r²SCAN+SOC predicts that BaPt₄Cd intermetallic (space group F-43m) has a unit-cell volume (24 atoms) of 468.8 Å³.

r²SCAN+rVV10 predicts that K₂NiP (potassium nickel phosphide) (space group Amm2) has a unit-cell volume (16 atoms) of 401.0 Å³ and a volume per atom of 25.06 Å³.

PBE gives KLiO (potassium lithium oxide) (space group P6₃/mmc) a unit-cell volume (Z = 2) of 85.56 Å³.

PBEsol predicts that AgPS (space group Pnma) has a unit-cell volume of 240.7 Å³ and a number of formula units Z of 4.

HSEsol gives CsNdNb₂O₇ (cesium neodymium niobium oxide) (space group Pmc2₁) a unit-cell volume of 327.8 Å³, a number of atoms in the cell of 22 and a volume per atom of 14.90 Å³.

BEEF-vdW gives TaNbMo8 (space group Cmmm) a unit-cell volume (20 atoms) of 326.3 Å³ and a volume per atom of 16.32 Å³.

PBE predicts that Zr₄SiSb₂ (space group I4/mcm) has a unit-cell volume (Z = 4) of 630.0 Å³.

EAM (force field) predicts that Ag₃Cu₄ intermetallic (space group I4/mmm) has a unit-cell volume (14 atoms) of 196.4 Å³.

PET-OMat-S (machine-learned potential) gives In6GaPAs6 (space group R3m) a unit-cell volume (hexagonal axes, Z = 3) of 1193 Å³.

HSE06 gives Al₂STe₂ (space group Imm2) a unit-cell volume (Z = 2) of 296.8 Å³ and a volume per atom of 29.68 Å³.

r2SCAN predicts that Fe₂GaAl₂Te₂ (iron gallium aluminum telluride) (space group P-3m1) has a unit-cell volume of 151.2 Å³ and a number of atoms in the cell of 7.

LDA gives Bi₃SbS₂Te₄ (space group Cm) a unit-cell volume of 584.8 Å³ and a number of atoms in the cell of 20.